Within r2SCAN with HSE06 band edges, an oxygen vacancy (VO) in Sr4RhTaO8 (strontium rhodium tantalum oxide) (space group Cmmm, no. 65) (Wyckoff 4i, x = 0, y = 0.16, z = 0, growth conditions giving the defect its lowest formation energy) (remark: further charges may be stable) is found to have a defect formation energy at the valence band maximum (q = +2) of -0.04 eV, a defect formation energy at the valence band maximum (q = +1) of 0.65 eV and a defect formation energy at the valence band maximum (q = 0) of 2.10 eV.

Within r2SCAN+rVV10, C28H40NiO2P2 (space group P-1, no. 2) is found to have a Vzz(O) of 12.7 ×10²¹ V/m², a η of the EFG at O of 0.24, a magnitude of the O quadrupole coupling constant of 7.85 MHz and a highest-frequency O NQR line of 2.33 MHz.

Within a photodiode's simulation (drift-diffusion from r2SCAN+rVV10 and HSE06, with an input set by hand), Cu2ZrSe3 (copper zirconium selenide) (space group C2/m, no. 12) (wavelength: 940, thickness: 600, diameter: 5, bias: 1.2, gap: HSE06, bands: hse06, shift: -0.08) (remark: with an input set by hand) is found to have a bandwidth (BW) as a photodiode of 16.74 GHz, a photodiode quantum efficiency (QE) at 940 nm of 82 %, a bandwidth-efficiency product (BEP) of 13.71 GHz and a saturation current density J_sat of 6706.0 A/cm².

Within r2SCAN+U+rVV10, Ca2Ni3O8 (calcium nickel oxide) (space group C2/m, no. 12) is found to have a total magnetic moment per atom of 0.00 μB per atom.

beta-Ca2SiO4 (space group P21/c) was studied in r2SCAN meta-GGA, where its calculated band gap equals 5.64 eV.

Within HSE06 hybrid DFT, Ta2MoS6 (tantalum molybdenum sulfide) (space group Cm, no. 8) is found to have a calculated band gap of 0.00 eV.

intermetallic Mg2Tl (space group P-62m, no. 189) was studied in r2SCAN meta-GGA, where its bandgap calculated with spin–orbit coupling (SOC) equals 0.00 eV.

Within r2SCAN with the coupling to phonons, Zr3TiN4 (zirconium titanium nitride) (space group P-3m1, no. 164) is found to have an electronic heat capacity coefficient calculated with r2SCAN, after any correction for spin-orbit interaction of 4.18 mJ/(mol K²).